DFT results

DFT-r2SCAN predicts that Ba$_4$CrCuF$_{12}$ in C2/m (remark: another spin order may be lower) has a magnetic moment of 3.00 μB/formula unit.